Simulation summary

According to PET-OMAD-S (machine-learned potential), Pt5AuIn2 (space group I4/mmm) has a volume of 16.1 Å³ per atom.